Computed values

tetragonal HfZrTi6Mn4 (space group I4/mmm) by HSE06 -> volume of the unit cell 369.5 Å³, number of formula units Z 2
monoclinic CaFeGe2O6 (space group C2/c) by r2SCAN -> volume of the unit cell (Z = 4) 479.7 Å³
cubic PtTi7 (space group Fm-3m) by PET-OMAD-S (machine-learned potential) -> volume of the unit cell (Z = 4) 514.1 Å³
PtMg2 (space group Fm-3m) by r2SCAN -> volume of the unit cell (Z = 4) 241.3 Å³, volume per atom 20.10 Å³
orthorhombic Na2PoTe (space group Cmcm) by r2SCAN+rVV10 -> volume of the unit cell (16 atoms) 532.3 Å³, volume per atom 33.27 Å³
orthorhombic La2OTeS (space group Ima2) by SCAN+rVV10 -> volume of the unit cell (Z = 4) 506.5 Å³
tolbachite (copper dichloride) (space group C2/m) by optB88-vdW -> volume of the unit cell 131.3 Å³, number of atoms in the cell 6, volume per atom 21.89 Å³
C-type thulium sesquioxide by r2SCAN -> volume of the unit cell (80 atoms) 1120 Å³
HfTaPtZn (space group P4mm) by PBE -> volume of the unit cell (4 atoms) 69.55 Å³
orthorhombic Nb4Co3Rh (space group Fmm2) by r2SCAN+rVV10 -> volume of the unit cell (Z = 4) 458.1 Å³
takedaite (tricalcium borate) by r2SCAN -> volume of the unit cell (hexagonal axes, Z = 6) 758.3 Å³
6H-carborundum (space group P63mc) by PET-OMAD-S (machine-learned potential) -> volume of the unit cell 124.2 Å³, number of formula units Z 6